DFT results

formula  symmetry  functional  remark  result
PbZn3Se2Te2  Pmm2  PET-OMat-S+D3(BJ) (machine-learned potential)  -  cell volume V 233.1 Å³; number of formula units Z 1
Ba3Al3SiGe2  R32  PBE  -  volume of the unit cell (hexagonal axes) 770.7 Å³; number of atoms in the cell 27
body-centered cubic K  -  PET-OMAD-S (machine-learned potential)  -  volume of the conventional unit cell (2 atoms) 141.1 Å³
petedunnite (CaZnSi2O6)  C2/c  rigid-ion Morse (force field)  -  conventional cell volume (40 atoms) 444.8 Å³
Zr10Sn7  P-31m  PBEsol  -  volume of the conventional unit cell 373.5 Å³; number of atoms in the cell 17
AlB2N2As  Cm  LDA  -  unit cell volume (12 atoms) 163.3 Å³; volume per atom 13.61 Å³
RbNaCd2P2  P4mm  r²SCAN+D4  -  unit-cell volume 154.4 Å³; number of formula units Z 1
KAs2  Fd-3m  WC  -  cell volume 560.7 Å³; number of atoms in the cell 24
FeCoB2  Pmc2_1  PBEsol  -  unit-cell volume 60.91 Å³; number of atoms in the cell 8
C1b MnAuSb  -  MACE-MPA-0 (machine-learned potential)  not the ground state  volume of the conventional unit cell (12 atoms) 270.3 Å³; volume per atom 22.52 Å³
CoTi2O4  Fd-3m  BEEF-vdW  doubtful  unit cell volume (Z = 8) 623.1 Å³
defect chalcopyrite ZnIn2Se4  -  PET-OMAD-S (machine-learned potential)  -  volume of the conventional unit cell (Z = 2) 370.3 Å³
CsBaTa3Ru8In2Sn5  P-4m2  r²SCAN+rVV10  -  unit cell volume 921.2 Å³; number of atoms in the cell 40; volume per atom 23.03 Å³
Ga2AlP3  Imm2  vdW-DF-C09  -  unit-cell volume 249.1 Å³; number of atoms in the cell 12; volume per atom 20.76 Å³
GeMoSe3Te  Pm  LDA  -  unit cell volume 135.2 Å³; number of formula units Z 1
TlScS2  P6_3/mmc  r²SCAN+rVV10  -  volume of the conventional unit cell 184.4 Å³; number of formula units Z 2; volume per atom 23.05 Å³